DFT results

crystal, space group, system, theory, remark, defect formation enthalpy with the Fermi energy at midgap [eV]
Ag3NSeO3, "R3c, No. 161", "Cl replacing O (Cl_O), atomic chemical potentials pinned by the products of host decomposition", r2SCAN with HSE06 band edges, further charges may be stable, 1.84